When the amorphous ZrO2–crystalline NiRu interface, with 4.5 interfacial O atoms per nm² is calculated with r2SCAN with HSE06 band edges (remark: a learned potential made the glass; doubtful), the p-type Schottky barrier is 2.816 eV.